Calculated properties

r2SCAN run on superfluorous phase B (Mg10Si3O14F4) finished: strongest Raman line = 692 cm-1, strongest Raman line percent of area = 18, strongest Raman line efficiency = 5.1 ×10⁻⁹ per cm per sr, total Raman efficiency = 28 ×10⁻⁹ per cm per sr, mean electronic permittivity = 2.67